Mg2Ga in P-62c, hexagonal / DFT-PBEsol / volume of the unit cell: 354.1 Å³ / number of formula units Z: 6
YGe2TaO8 in I-4m2, tetragonal / MACE-MPA-0 (machine-learned potential) / volume of the unit cell (24 atoms): 295.1 Å³
MnIrO4 in I41md, tetragonal / r2SCANh / volume of the unit cell (24 atoms): 236.4 Å³
MgCd2ZnS2O2 in Amm2, orthorhombic / DFT-PBEsol / volume of the unit cell: 301.4 Å³ / number of atoms in the cell: 16